{"compound": "Y2PtAu", "space_group": "P4/mmm", "method": "PET-OMat-S (machine-learned potential)", "unit-cell volume [Å³]": 89.47, "number of formula units Z": 1, "volume per atom [Å³]": 22.37}
{"compound": "MnGe2Se4", "space_group": "R-3m, No. 166", "method": "r2SCAN+rVV10", "cell volume (hexagonal axes, Z = 3) [Å³]": 457.8}
{"compound": "Ti2GaN", "space_group": "R-3m", "method": "DFT-PBEsol", "volume of the unit cell (hexagonal axes, 12 atoms) [Å³]": 152.3}
{"compound": "TbNiSn", "space_group": "Pnma", "method": "DFT-r2SCAN", "unit-cell volume (12 atoms) [Å³]": 243.5}
{"compound": "MgZnO2", "space_group": "P3m1", "method": "vdW-DF-C09", "volume of the conventional unit cell [Å³]": 47.89, "number of formula units Z": 1}
{"compound": "SiI2Br", "space_group": "C2/m, No. 12", "method": "r2SCAN+D4", "volume of the conventional unit cell [Å³]": 643.2, "number of formula units Z": 4}
{"compound": "NdMg2FeO6", "space_group": "Pc, No. 7", "method": "r2SCAN+U", "cell volume V [Å³]": 212.8, "number of atoms in the cell": 20, "volume per atom [Å³]": 10.64}
{"compound": "Cr5VS8", "space_group": "F-43m, No. 216", "method": "DFT-r2SCAN", "unit cell volume (56 atoms) [Å³]": 1024, "volume per atom [Å³]": 18.28}